DFT results

Task: estimate the r²SCAN result for tetragonal ErPO4.
Answer: unit cell volume (Z = 4) 278.9 Å³ and volume per atom 11.62 Å³

Q: What does r²SCAN give for Bi3TeO9B (space group P6_3, hexagonal)?
A: The unit cell volume is 393.7 Å³ and the number of atoms in the cell is 28.

Task: estimate the r2SCAN+rVV10 result for AlOBr (space group Iba2, orthorhombic).
Answer: unit cell volume 477.6 Å³ and number of atoms in the cell 24

Task: estimate the r²SCAN result for Cs2HgSnSe4 (space group I-42m).
Answer: unit cell volume (Z = 2) 549.0 Å³ and volume per atom 34.31 Å³

Q: What does PBEsol give for WMoN2 (space group Pmc21)?
A: The unit cell volume is 79.16 Å³, the number of atoms in the cell is 8 and the volume per atom is 9.895 Å³.

Task: estimate the r2SCAN+U result for NiAsO4 (space group I4_1md, tetragonal).
Answer: unit cell volume (Z = 4) 224.4 Å³

Q: What does PBEsol+SOC give for GaTaSc (space group P4/nmm, tetragonal)?
A: The unit cell volume is 113.1 Å³ and the number of atoms in the cell is 6.

Q: What does r²SCAN give for GdB3O6 (space group P-1, triclinic)?
A: The unit cell volume (20 atoms) is 228.2 Å³.

Q: What does MACE-MPA-0 (machine-learned potential) give for VMn7C2 (space group P4/mmm)?
A: The unit cell volume (Z = 1) is 109.8 Å³ and the volume per atom is 10.98 Å³.

Q: What does r²SCAN give for Ba3Al12S20 (space group Pmn21)?
A: The unit cell volume is 1622 Å³ and the number of formula units Z is 2.

Q: What does PBEsol give for CdSnSe2 (space group Pnma)?
A: The unit cell volume is 433.4 Å³ and the number of atoms in the cell is 16.

Task: estimate the r²SCAN result for Pt3PdLaB (space group P6/mmm, hexagonal).
Answer: unit cell volume 200.4 Å³ and number of formula units Z 2